Simulation summary

Y2Ni3CuAl4 (P-4m2) / DFT-r2SCAN / L* value: 80 / CIELAB a* (+ red, − green): 3 / colour coordinate b*: 8 / CIE 1976 a,b chroma: 9
MgNiCu2 (I4/mmm) / DFT-r2SCAN / L* value: 83 / CIELAB a* (+ red, − green): -3 / colour coordinate b*: 3 / CIE 1976 a,b chroma: 4
tetragonal V2WIr3 (P4/mmm) / DFT-r2SCAN / L* value: 82 / CIELAB a* (+ red, − green): -2 / colour coordinate b*: -2 / CIE 1976 a,b chroma: 3
NbTe2 (R3m) / r²SCAN+rVV10 / L* value: 69 / CIELAB a* (+ red, − green): -4 / colour coordinate b*: 3 / CIE 1976 a,b chroma: 5
ScBi2 (I4/mmm) / r²SCAN+rVV10 / L* value: 80 / CIELAB a* (+ red, − green): 0.00 / colour coordinate b*: 1 / CIE 1976 a,b chroma: 1
La2Mg2Al15 (R-3m) / DFT-r2SCAN / L* value: 91 / CIELAB a* (+ red, − green): -1 / colour coordinate b*: 3 / CIE 1976 a,b chroma: 3
Cu12Ga3Ge (P4/mmm) / DFT-r2SCAN / L* value: 88 / CIELAB a* (+ red, − green): -2 / colour coordinate b*: 12 / CIE 1976 a,b chroma: 12
tetragonal Nb2VFe (P4/mmm) / DFT-r2SCAN / L* value: 83 / CIELAB a* (+ red, − green): -1 / colour coordinate b*: 4 / CIE 1976 a,b chroma: 5
tetragonal CaMg6Zn2 (P4/mmm) / DFT-r2SCAN / L* value: 93 / CIELAB a* (+ red, − green): -1 / colour coordinate b*: -1 / CIE 1976 a,b chroma: 2
Ba3Rh2Sn3 (Cmcm) / DFT-r2SCAN / L* value: 72 / CIELAB a* (+ red, − green): 4 / colour coordinate b*: 3 / CIE 1976 a,b chroma: 5
tetragonal Ba2Au4In3Sb (P-4m2) / DFT-r2SCAN / L* value: 83 / CIELAB a* (+ red, − green): -1 / colour coordinate b*: 6 / CIE 1976 a,b chroma: 6
cubic HfZrRhIr (F-43m) / DFT-r2SCAN / L* value: 66 / CIELAB a* (+ red, − green): 15 / colour coordinate b*: 2 / CIE 1976 a,b chroma: 15
monoclinic La6As2Se3S (C2/m) / r²SCAN+rVV10 / L* value: 49 / CIELAB a* (+ red, − green): -12 / colour coordinate b*: -12 / CIE 1976 a,b chroma: 17
cubic MoMn2Co (Fm-3m) / DFT-r2SCAN / L* value: 80 / CIELAB a* (+ red, − green): 2 / colour coordinate b*: -2 / CIE 1976 a,b chroma: 3
CoNi9Zn2 (P4/mmm) / DFT-r2SCAN / L* value: 86 / CIELAB a* (+ red, − green): 0.00 / colour coordinate b*: 4 / CIE 1976 a,b chroma: 4
cubic La5Ru3Ge2 (I213) / DFT-r2SCAN / L* value: 79 / CIELAB a* (+ red, − green): 0.00 / colour coordinate b*: 3 / CIE 1976 a,b chroma: 3
Mg4Rh7Sb6 (Im-3m) / DFT-r2SCAN / L* value: 79 / CIELAB a* (+ red, − green): -1 / colour coordinate b*: 3 / CIE 1976 a,b chroma: 3
tetragonal Ni9Ge2S2 (I-4m2) / DFT-r2SCAN / L* value: 84 / CIELAB a* (+ red, − green): 0.00 / colour coordinate b*: 9 / CIE 1976 a,b chroma: 9
Sr2Pd4CuGe3 (P-4m2) / DFT-r2SCAN / L* value: 79 / CIELAB a* (+ red, − green): 4 / colour coordinate b*: 10 / CIE 1976 a,b chroma: 10
Ca2Mg2Zn (R-3m) / DFT-r2SCAN / L* value: 86 / CIELAB a* (+ red, − green): 3 / colour coordinate b*: -1 / CIE 1976 a,b chroma: 3
rhombohedral Y2FeRu3 (R-3m) / DFT-r2SCAN / L* value: 84 / CIELAB a* (+ red, − green): 0.00 / colour coordinate b*: 4 / CIE 1976 a,b chroma: 4
pyrite-type palladium diarsenide / DFT-r2SCAN / L* value: 81 / CIELAB a* (+ red, − green): -1 / colour coordinate b*: 1 / CIE 1976 a,b chroma: 1
tetragonal Rh2ZrGa (I4/mmm) / DFT-r2SCAN / L* value: 75 / CIELAB a* (+ red, − green): -2 / colour coordinate b*: 0.00 / CIE 1976 a,b chroma: 2
Rh3Zn5 (Cmmm) / DFT-r2SCAN / L* value: 80 / CIELAB a* (+ red, − green): -2 / colour coordinate b*: 6 / CIE 1976 a,b chroma: 6
cubic Ca12Cu6Ga (Im-3) / DFT-r2SCAN / L* value: 83 / CIELAB a* (+ red, − green): -5 / colour coordinate b*: 9 / CIE 1976 a,b chroma: 11
Ge2SbTe4 (C2/m) / r²SCAN+rVV10 / L* value: 81 / CIELAB a* (+ red, − green): -2 / colour coordinate b*: -2 / CIE 1976 a,b chroma: 3
Hf3NiAu2Zn3 (P-62m) / DFT-r2SCAN / L* value: 80 / CIELAB a* (+ red, − green): 1 / colour coordinate b*: 1 / CIE 1976 a,b chroma: 2
cubic PtAgBi (F-43m) / DFT-r2SCAN / L* value: 71 / CIELAB a* (+ red, − green): 8 / colour coordinate b*: -2 / CIE 1976 a,b chroma: 8
rhombohedral Ba2PdPt3 (R-3m) / DFT-r2SCAN / L* value: 81 / CIELAB a* (+ red, − green): -9 / colour coordinate b*: 14 / CIE 1976 a,b chroma: 16
tetragonal Ca3Pd2Ag (P4/mmm) / DFT-r2SCAN / L* value: 86 / CIELAB a* (+ red, − green): 5 / colour coordinate b*: 11 / CIE 1976 a,b chroma: 12
rhombohedral Pd6Al (R-3m) / DFT-r2SCAN / L* value: 83 / CIELAB a* (+ red, − green): 0.00 / colour coordinate b*: 5 / CIE 1976 a,b chroma: 5
Zr3Ru2In (P4/mmm) / DFT-r2SCAN / L* value: 80 / CIELAB a* (+ red, − green): -1 / colour coordinate b*: 5 / CIE 1976 a,b chroma: 5